r²SCAN run on UPu4S10 (space group I4/m, tetragonal) finished: cohesion energy = 5.02 eV per atom, mass per unit volume = 7.50 g/cm^3, formation energy per atom including spin-orbit coupling = -1.829 eV per atom
AFQMC run on SrAg2S2 (space group P-3m1, trigonal) finished: cohesion energy = 3.689 eV per atom
r2SCAN+rVV10 run on NaNpI4 (space group C2/m, monoclinic) finished: cohesion energy = 3.38 eV per atom, mass per unit volume = 5.20 g/cm^3, formation energy per atom including spin-orbit coupling = -1.346 eV per atom
AFQMC run on NaLiO2 (space group P63/mmc, hexagonal) finished: cohesion energy = 3.446 eV per atom
r²SCAN run on SrCa2Al (space group P4/mmm, tetragonal) finished: cohesion energy = 2.47 eV per atom, mass per unit volume = 2.19 g/cm^3
r²SCAN run on Sr2CaMg2 (space group P21/m, monoclinic) finished: cohesion energy = 1.82 eV per atom, mass per unit volume = 2.21 g/cm^3
r2SCAN+rVV10 run on K2Li2PuSe4 (space group C2/m, monoclinic) finished: cohesion energy = 3.72 eV per atom, mass per unit volume = 4.70 g/cm^3, formation energy per atom including spin-orbit coupling = -1.557 eV per atom
r2SCAN+rVV10 run on NaBr11 (space group P-1) finished: cohesion energy = 1.75 eV per atom, mass per unit volume = 3.95 g/cm^3